[vdW-DF2] monoclinic TaWReS6 in Cm, monoclinic, freestanding sheet, 3-layer slab: cleavage energy = 0.32 J/m2
[HSE06+D3] monoclinic Hf2ZrTiSe8 in P2, monoclinic, freestanding sheet, 2-layer slab: cleavage energy = 0.27 J/m2
[rVV10] rhombohedral V2CAs2 in R-3m, rhombohedral, freestanding sheet, 1-layer: cleavage energy = 0.47 J/m2
[HSE06+D3] orthorhombic gallium(III) sulfide (Ga2S3) in Cmc21, orthorhombic, freestanding sheet, 1-layer: cleavage energy = 0.24 J/m2
[PET-OMat-S+D3(BJ) (machine-learned potential)] trigonal zinc indium selenide (ZnIn2Se4) in P3m1, trigonal, freestanding sheet, 2-layer slab: cleavage energy = 0.53 J/m2
[rVV10] monoclinic Ti2VSe6 in C2/m, monoclinic, freestanding sheet, 1-layer: cleavage energy = 0.41 J/m2
[r²SCAN+D3(BJ)] monoclinic Bi2Sb2S3Te3 in Pm, monoclinic, freestanding sheet, 1-layer: cleavage energy = 0.28 J/m2
[r²SCAN+D3(BJ)] trigonal TeP2O6F2 in P-3, trigonal, freestanding sheet, 2-layer slab: cleavage energy = 0.20 J/m2
[r²SCAN+D3(BJ)] tetragonal NbSiSe in P4/nmm, tetragonal, freestanding sheet, 1-layer: cleavage energy = 0.55 J/m2
[HSE06+D3] In2Te5 in C2/m, sheet, 4 layers: cleavage energy = 0.21 J/m2
[rVV10] trigonal Hf2SnSe6 in P-31m, trigonal, freestanding sheet, 4-layer slab: cleavage energy = 0.39 J/m2
[r²SCAN+D3(BJ)-ATM] rhombohedral HfSn2S3Se3 in R3, rhombohedral, freestanding sheet, 3-layer slab: cleavage energy = 0.24 J/m2